Compound; Space group; Method; Result
CaCu3Ga2Ru2O12; C2/m; r2SCAN+U; "average Bader charge of Ca 1.62 e; average Bader charge of Cu 1.22 e; average Bader charge of Ga 2.03 e; average Bader charge of Ru 2.09 e; average Bader charge of O -1.13 e"
LaCoAl5; P4/mmm; DFT (r2SCAN); "average Bader charge of La 0.89 e; average Bader charge of Co -3.45 e; average Bader charge of Al 0.51 e"
Y6AsP2Te3; C2/m; r2SCAN+rVV10; "average Bader charge of Y 1.74 e; average Bader charge of As -1.99 e; average Bader charge of P -2.10 e; average Bader charge of Te -1.42 e"
CuVF6; P-1; DFT (r2SCAN); "average Bader charge of Cu 1.46 e; average Bader charge of V 2.44 e; average Bader charge of F -0.65 e"
HgCdTe2; I-42d; r2SCAN+rVV10; "average Bader charge of Hg 0.18 e; average Bader charge of Cd 0.59 e; average Bader charge of Te -0.39 e"
WH2Br6; C2/c; r2SCAN+U+rVV10; "average Bader charge of W 1.81 e; average Bader charge of H 0.19 e; average Bader charge of Br -0.37 e"
HfAgAu2; Pmmn; DFT (r2SCAN); "average Bader charge of Hf 1.90 e; average Bader charge of Ag -0.13 e; average Bader charge of Au -0.89 e"
La2Ni15Ag2; R-3m; DFT (r2SCAN); "average Bader charge of La 1.50 e; average Bader charge of Ni -0.19 e; average Bader charge of Ag -0.11 e"
Fe2NiPt6; Fmmm; DFT (r2SCAN); "average Bader charge of Fe 0.97 e; average Bader charge of Ni 0.35 e; average Bader charge of Pt -0.38 e"
Hf3ZrAs4; P3m1; DFT (r2SCAN); "average Bader charge of Hf 1.69 e; average Bader charge of Zr 1.62 e; average Bader charge of As -1.68 e"
CaSc; P4/nmm; DFT (r2SCAN); "average Bader charge of Ca 0.97 e; average Bader charge of Sc -0.60 e"
LuY15O24; C2; DFT (r2SCAN); "average Bader charge of Lu 2.18 e; average Bader charge of Y 2.21 e; average Bader charge of O -1.47 e"
Sr3Au2Zn3; Cmcm; DFT (r2SCAN); "average Bader charge of Sr 1.37 e; average Bader charge of Au -1.38 e; average Bader charge of Zn -0.45 e"
YMgZn; Pnma; DFT (r2SCAN); "average Bader charge of Y 1.38 e; average Bader charge of Mg 1.02 e; average Bader charge of Zn -2.40 e"
Pd6PtAg5; Immm; DFT (r2SCAN); "average Bader charge of Pd -0.08 e; average Bader charge of Pt -0.27 e; average Bader charge of Ag 0.15 e"
TiNi5P; P4/mmm; DFT (r2SCAN); "average Bader charge of Ti 1.48 e; average Bader charge of Ni -0.22 e; average Bader charge of P -0.38 e"